crystal	space group	system	theory	remark	result
Na4AgAt5	R-3m	-	r²SCAN shifted to the HSE06 gap with spin–orbit coupling	-	calculated absorption onset relative to the band gap 0.41 eV; optical absorption edge at 10 μm⁻¹ (direct transitions only) 3.70 eV; coefficient of direct absorption for 589 nm light 0.094 per μm; ideal solar cell efficiency for a 0.5 μm thick absorber with direct absorption only 14.4 %
BaAl4O7	Pnma	Cl replacing O, site 8d at 0.11 0.61 0.65, in the growth that favours it most	r²SCAN with HSE06 band edges	further charges may be stable	formation energy (charge +1, Fermi level at VBM) -2.92 eV; formation energy (charge -1, Fermi level at VBM) 8.50 eV